Computed values

When UCs6S6 (R-3) is calculated with r²SCAN+rVV10, the effective hole mass parallel to the ab plane is 2.4 m0 and the hole effective mass along the c axis is 3.6 m0.
We ran r²SCAN+U on the (010) surface plane of chromium niobate (C2/m) (CrNbO4-terminated, with CrNbO4 beneath, from the bulk band edges) and found that its surface ionization energy is 5.96 eV.
We ran r2SCAN meta-GGA on beta-erbium dihydride (Fm-3m) and found that its C11 is 150 GPa, its C12 is 64.6 GPa and its C44 is 81.6 GPa.
When K2CrOF5 (Cmcm) is calculated with r²SCAN+U, the fluorine 2p occupation number per atom is 5.6 and the centroid of the occupied F 2p PDOS (E_VBM = 0) is -2.44 eV.
We ran r2SCAN meta-GGA on lacunar spinel V4GaS8 (F-43m) and found that its phonon cutoff frequency is 463 cm⁻¹, its mean vibrational frequency is 254 cm⁻¹, its Debye temperature θD from the average phonon frequency is 488 K, its max. phononic bandgap width is 34 cm⁻¹, its zero-point energy is 47.3 meV atom⁻¹ and its constant-volume specific heat capacity at 298 K is 0.533 J g⁻¹ K⁻¹.
We ran r2SCAN meta-GGA on PtNiCoTa (Pmmm) and found that its bulk modulus is 241 GPa.
When Th7Ni3 (P63mc) is calculated with r2SCAN meta-GGA, the formation energy per atom is -0.26 eV per atom.
When tantalum replacing ytterbium (TaYb) in C14 Os2Yb (substituted fraction x = 1/12) is calculated with optB86b-vdW (remark: doubtful: it includes the strain energy of another functional's geometry), the substitution energy is 0.45 eV.
We ran r2SCAN meta-GGA on GaMgSc2N (P4/mmm) and found that its ε2 at 3 eV excluding the intraband (Drude) term is 14 and its ε2 at 5 eV excluding the intraband (Drude) term is 7.8.
When the (10-12) surface plane of Sc3SeS2 (P6_3/mmc) is calculated with DFT (PBEsol), the vacuum work function is 2.99 eV.
When Zn4Ba3 (Cmcm) is calculated with r2SCAN meta-GGA, the average volume of barium atoms by Bader partitioning is 33.1 Å3 and the average volume of zinc atoms by Bader partitioning is 29.3 Å3.
When the (11-22) surface plane of Ta2Hf3Ge3 (P6_3/mcm) is calculated with r2SCAN meta-GGA, the surface energy γ is 2.08 J m-2.
When nitrogen replacing sulfur (NS) in zinc-blende beryllium sulfide (F-43m) (at the chemical potential limit most favorable to the defect) is calculated with r²SCAN with HSE06 band edges (remark: further charges may be stable), the defect formation enthalpy with the Fermi energy at midgap is 1.11 eV.
When Al6Ru5Mg (Immm) is calculated with r2SCAN meta-GGA, the unscreened Drude plasma frequency ħω_p is 3.76 eV, the smallest eigenvalue of the unscreened plasma frequency tensor is 3.03 eV, the first (lowest) plasmon energy is 22.08 eV, the αs (opaque sample) is 48 %, the visible light transmission (VLT) through a 10 nm film is 27 % and the hyperbolic bandwidth is 0.00 eV.
We ran r2SCAN meta-GGA on ditantalum boride (I4/mcm) and found that its modulus of rigidity is 193 GPa and its Young's modulus is 465 GPa.
We ran HSE06 hybrid DFT on WScMnO6 (P4_2nm) and found that its calculated VBM–CBM gap is 2.79 eV.